Computed values

Compound; Space group; System; Method; Strain component in the direction normal to (001) [%]
Pt5Au; P4/mmm, no. 123; +1.2% biaxial strain in the (001) plane; r2SCAN; -1.886
Ca5Se4Te; I4/m, no. 87; -2% biaxial strain in the (001) plane; r2SCAN; 0.701
NbMoCr2N2; P4mm, no. 99; -0.5% biaxial strain in the (001) plane; r2SCAN; 0.273
Zr6RuRh; I4/mmm; -3.6% biaxial strain in the (001) plane; r2SCAN; 4.860
Nb2MnFeIr2Al2; P-4m2, no. 115; -0.75% biaxial strain in the (001) plane; PBEsol; 0.814